Computed values

Within r²SCAN, pyrochlore scandium pyrosilicate is found to have a conventional cell volume (88 atoms) of 804.5 Å³ and a volume per atom of 9.142 Å³. Mn6Ga2N in Fm-3m was studied in r²SCAN, where its conventional cell volume (36 atoms) equals 475.9 Å³. Within BEEF-vdW, Mn4PdNi5 in Pmmm is found to have a cell volume V of 127.8 Å³ and a number of atoms in the cell of 10. Within PET-OMAD-S (machine-learned potential), Hg2Zn3Se4Te in Cm is found to have a volume of the conventional unit cell of 520.1 Å³ and a number of formula units Z of 2. BaSrCu3O5 in Amm2 was studied in LDA, where its cell volume V equals 269.9 Å³ and its number of formula units Z equals 2. Rb2AuInBr4 in P2/m was studied in MACE-MPA-0 (machine-learned potential), where its conventional cell volume equals 337.2 Å³, its number of formula units Z equals 1 and its volume per atom equals 42.15 Å³. Within GGA-PBEsol, aluminium orthophosphate (AlPO4) in I-4 is found to have a unit-cell volume (12 atoms) of 189.2 Å³. Cu2ZrTe3 in P21/m was studied in r2SCAN+rVV10, where its cell volume V equals 310.9 Å³ and its number of atoms in the cell equals 12. Within r²SCAN, V4NiGaC2 in P-6m2 is found to have a unit cell volume (8 atoms) of 90.06 Å³ and a volume per atom of 11.26 Å³. Within SevenNet-l3i5 (machine-learned potential), SrRhNiSb2 in P4/nmm is found to have a volume of the unit cell (10 atoms) of 217.4 Å³. Si5O9Te in P2_1 was studied in r²SCAN, where its volume of the conventional unit cell equals 488.1 Å³ and its number of formula units Z equals 2. Within r2SCAN+rVV10, WTa2Se6 in P-6m2 is found to have a volume of the unit cell of 201.6 Å³, a number of atoms in the cell of 9 and a volume per atom of 22.40 Å³. Within r²SCAN, ScTeSe in C2/m is found to have a volume of the conventional unit cell (Z = 4) of 315.8 Å³. Within rev-vdW-DF2, MgZnSi2As4 in I-4 is found to have a conventional cell volume of 366.7 Å³ and a number of formula units Z of 2. Within PET-OMat-S (machine-learned potential), TaWN2 in Cm is found to have a unit cell volume of 200.7 Å³ and a number of formula units Z of 4. Hg2Ta3S6 in Amm2 was studied in r2SCAN+rVV10, where its volume of the unit cell (Z = 2) equals 505.6 Å³ and its volume per atom equals 22.98 Å³. Fe2Si8As3P5 in P1 was studied in PET-OMat-S (machine-learned potential), where its conventional cell volume (18 atoms) equals 303.4 Å³ and its volume per atom equals 16.86 Å³. MgPd4Te in Amm2 was studied in r²SCAN, where its unit cell volume (12 atoms) equals 196.9 Å³. ZrFePd2 in I4/mmm was studied in r²SCAN, where its unit cell volume equals 126.1 Å³ and its number of formula units Z equals 2. TiNb2C2 in P4/mbm was studied in r²SCAN, where its unit cell volume (10 atoms) equals 116.0 Å³. NbFeS5 in P2_1/m was studied in rVV10, where its unit cell volume (Z = 2) equals 259.7 Å³ and its volume per atom equals 18.55 Å³. Within HSE06, InSbTeO6 in P312 is found to have a unit cell volume (9 atoms) of 150.6 Å³. Ag2HgGeTe4 in I-4 was studied in r²SCAN, where its unit cell volume equals 517.3 Å³ and its number of formula units Z equals 2. Hf5MoRu4 in P4/mmm was studied in GGA-PBEsol, where its unit cell volume equals 167.6 Å³ and its number of formula units Z equals 1. TaPt5 in P-62m was studied in GGA-PBEsol, where its volume of the conventional unit cell (Z = 1) equals 91.64 Å³ and its volume per atom equals 15.27 Å³. Hf3Zr2Ge3 in P6_3/mcm was studied in r²SCAN, where its volume of the unit cell equals 309.0 Å³, its number of formula units Z equals 2 and its volume per atom equals 19.31 Å³. Within r2SCAN-L, Hf2PtNiSi2 in R3m is found to have a volume of the conventional unit cell (hexagonal axes, Z = 3) of 312.8 Å³. Rb2Cu2Si8O19 in P21/m was studied in r²SCAN, where its unit cell volume equals 946.7 Å³, its number of formula units Z equals 2 and its volume per atom equals 15.27 Å³. Within SevenNet-0 (machine-learned potential), ordered Hf0.5Ti0.5N in I4_1/amd is found to have a volume of the unit cell (16 atoms) of 172.2 Å³. Sc6Os6AuGa16 in Fm-3m was studied in r²SCAN, where its unit-cell volume (Z = 4) equals 1941 Å³ and its volume per atom equals 16.73 Å³. Mn5Fe2Ni3 in P4/mmm was studied in GGA-PBEsol, where its unit cell volume equals 113.2 Å³, its number of atoms in the cell equals 10 and its volume per atom equals 11.32 Å³. FeO2Cl in C2/m was studied in GGA-PBEsol (remark: doubtful), where its cell volume V (Z = 4) equals 195.4 Å³.